Computed values

compound & space group & theory & electrons per atom (filled shells, Ag 4d) & band centre from the Fermi level (filled shells, Ag 4d) [eV] & electrons per atom (filled shells, Ga 4s) & band centre from the Fermi level (filled shells, Ga 4s) [eV] & electrons per atom (filled shells, Ga 4p) & band centre from the Fermi level (filled shells, Ga 4p) [eV] \\
\hline
Ag$_2$GaAl$_3$ & No. 194 & r²SCAN & 9.8 & -5.80 & 1.1 & -5.66 & 2.0 & -4.48 \\